Calculations on V2Zn3Pb3PoO14 (space group No. 150) with DFT-r2SCAN yield an average Pb Bader charge of 1.49 e, an average Zn Bader charge of 1.37 e, an average V Bader charge of 2.23 e, an average Po Bader charge of 3.00 e and an average O Bader charge of -1.15 e.

Calculations on NiZr2Mg (space group No. 99) with DFT-r2SCAN yield an E_f of -0.14 eV per atom.

Calculations on Ga4In3Au4 (space group No. 71) with DFT-r2SCAN yield a Fermi-level density of states g(EF) in the presence of SOC of 0.33 per eV per atom.

With r²SCAN+rVV10, we obtain for GaPtSr2 (space group No. 160) a bulk modulus of 27 GPa.

With DFT-r2SCAN, we obtain for ZnAgSr2 (space group No. 123) an optical dielectric constant (real part, 633 nm) of -4.9 and an imaginary part of the dielectric function at 633 nm of 5.9.

Calculations on Al2In4AsSb5 (space group No. 156) (-1% biaxial strain in the (0001) plane) with DFT-r2SCAN yield a cell volume per atom of 31.6 A^3/atom.

With r²SCAN+U shifted to the HSE06 gap, we obtain for TaNbV2O6 (space group R3) a refractive index in the long-wavelength limit of 2.83, an electronic contribution to the dielectric constant of 7.99, a refractive index at 589 nm of 3.38, an optical anisotropy Δn in the long-wavelength limit of 0.246, a Δn at 589 nm of 0.569 and a direct-transition absorption onset at α = 1 × 10⁴ cm⁻¹ of 1.50 eV.

With DFT (LDA), we obtain for CdMgSe2 (space group No. 8) a CdSe–MgSe mixing energy (F-43m endmembers as reference) of 3.767 meV atom⁻¹.

Calculations on PuTlTeO6 (space group No. 12) with DFT-r2SCAN yield a CBM effective mass of 3.10 m0.

With DFT (LDA), we obtain for a 2D slab of SnTiSe2Te2 (space group No. 10) (2 layers) (remark: doubtful: the k-mesh, or the interpolation on it, may be too coarse) a near-Fermi-level density of states (DOS, window half-width ≈ 0.2 eV) of 0.398 states/eV per atom.

With DFT-HSE06, we obtain for a Sb-on-Ag antisite defect (SbAg) in Ag3SbSe4 (space group No. 31) (remark: further charges may be stable; From another starting structure this defect rearranged the whole cell, so a lower form exists, its energies are upper limits, and its levels may be wrong) an ε(+1/+2) − Ev of 0.82 eV, an Ec − ε(+1/+2) of 0.06 eV, an ε(0/+1) − Ev of 0.86 eV and an Ec − ε(0/+1) of 0.01 eV.

With DFT-PBEsol, we obtain for Ir2SrGe2 (space group No. 139) a cell volume per atom of 18.6 A^3/atom.

Calculations on AlAu6Ag3 (space group No. 11) with DFT-r2SCAN yield a Vzz(Al) of -1.07 ×10²¹ V/m², an Al-site field-gradient asymmetry parameter of 0.59, a magnitude of e²qQ/h at the Al site of 3.80 MHz and a frequency of the uppermost Al NQR line of 1.08 MHz.

With r²SCAN+rVV10, we obtain for monolayer InSe supported on Cu(100) an energy per unit area to separate the interface into unrelaxed slabs of 0.861 J/m^2, an interlayer spacing at the contact of 2.28 Å and a contact work function of 4.63 eV.

Calculations on the (010) surface of C10H18Cu2N4O10 (space group P-1) (ending in half a plane of H over half a plane of H and O) with r²SCAN+rVV10 yield a site-projected magnetic moment of the outermost Cu atoms of 0.66 Bohr magnetons.

Calculations on Pd4Sr2Ge3Si (space group No. 115) with vdW-DF2 yield a near-Fermi-level density of states (DOS, window half-width ≈ 0.4 eV) of 0.514 states/eV per atom.